First-principles data

r²SCAN+SOC predicts that mobile holes (h⁺) in hexagonal Ag1 Pb1 Sm1 (P63mc) (remark: The undoped crystal's own electrons and holes change the coefficient by 10 μV/K or more up to 10²⁰ per cm³ at 300 K, up to 10²⁰ at 600 K and up to 10²¹ at 900 K, and the second set's often at heavier doping and lower temperature too. Those values, of which some even have their sign reversed, hang on the overlap, and on giving electrons and holes the same relaxation time. r2SCAN can close a real gap. In the DFT code and without spin-orbit coupling, HSE06 gives these bands no gap) has a Seebeck coefficient at 600 K (doping 1e+18 per cm³) of -29 μV/K, a Seebeck coefficient at 600 K (doping 1e+19 per cm³) of -29 μV/K, a Seebeck coefficient at 600 K (doping 1e+20 per cm³) of -26 μV/K and a Seebeck coefficient at 600 K (doping 1e+21 per cm³) of 24 μV/K.
r²SCAN+SOC predicts that conduction-band electrons in hexagonal Ca1 Ga2 P2 (P63/mmc) (remark: The undoped crystal's own electrons and holes change the coefficient by 10 μV/K or more up to 10¹⁸ per cm³ at 600 K and up to 10¹⁹ at 900 K, and the second set's often at heavier doping and lower temperature too. Those values hang on the gap, and on giving electrons and holes the same relaxation time. r2SCAN usually makes a gap too narrow. HSE06 gives these bands a gap of 0.76 eV) has a Seebeck coefficient at 600 K (doping 1e+18 per cm³) of -398 μV/K, a Seebeck coefficient at 600 K (doping 1e+19 per cm³) of -440 μV/K, a Seebeck coefficient at 600 K (doping 1e+20 per cm³) of -250 μV/K and a Seebeck coefficient at 600 K (doping 1e+21 per cm³) of -90 μV/K.